Simulation summary

CsInMo2O8 (P-3m1) | r2SCAN | convex hull distance ΔE_hull 0.0 meV/atom | energy of cohesion 5.24 eV/atom | mass density 3.88 g/cm^3
ScHCl2 (P63/mmc) | r²SCAN+rVV10 | convex hull distance ΔE_hull 0.0 meV/atom | energy of cohesion 4.20 eV/atom | mass density 2.90 g/cm^3
Tl2AgAl3F12 (R-3m) | r2SCAN | convex hull distance ΔE_hull 0.0 meV/atom | energy of cohesion 4.75 eV/atom | mass density 5.49 g/cm^3 | formation energy E_f calculated with spin–orbit coupling (SOC) -3.152 eV/atom
RhSr2Rb3O6 (C2/m) | r2SCAN | convex hull distance ΔE_hull 31 meV/atom | energy of cohesion 4.14 eV/atom | mass density 5.11 g/cm^3
AgCmTe2 (P-421m) | r²SCAN+rVV10 | convex hull distance ΔE_hull 12 meV/atom | energy of cohesion 4.07 eV/atom | mass density 8.34 g/cm^3 | net magnetic moment 0.00 μB per formula unit | formation energy E_f calculated with spin–orbit coupling (SOC) -0.973 eV/atom
SnPuNa2Cl8 (P2/m) | r²SCAN+U | convex hull distance ΔE_hull 82 meV/atom | mass density 3.41 g/cm^3
UAu2Tl2Te4 (C2/m) | r²SCAN+rVV10 | convex hull distance ΔE_hull 12 meV/atom | energy of cohesion 3.63 eV/atom | mass density 9.47 g/cm^3 | formation energy E_f calculated with spin–orbit coupling (SOC) -0.439 eV/atom
FrMg4Bi2Sb (P4/mmm) | r²SCAN+rVV10 | convex hull distance ΔE_hull 0.0 meV/atom | mass density 5.43 g/cm^3 | formation energy E_f calculated with spin–orbit coupling (SOC) -0.520 eV/atom
PuLaRbCl6 (P-31c) | r²SCAN+rVV10 | convex hull distance ΔE_hull 101 meV/atom | energy of cohesion 4.33 eV/atom | mass density 3.62 g/cm^3 | formation energy E_f calculated with spin–orbit coupling (SOC) -2.449 eV/atom
MnCaBr4 (C2/m) | r²SCAN+U+rVV10 | convex hull distance ΔE_hull 15 meV/atom | mass density 3.89 g/cm^3
Li2ZrBr6 (P-31m) | r²SCAN+rVV10 | convex hull distance ΔE_hull 0.0 meV/atom | energy of cohesion 3.69 eV/atom | mass density 4.06 g/cm^3
AgCuGa2Se4 (I-4) | r2SCAN | convex hull distance ΔE_hull 11 meV/atom | energy of cohesion 3.37 eV/atom | mass density 5.58 g/cm^3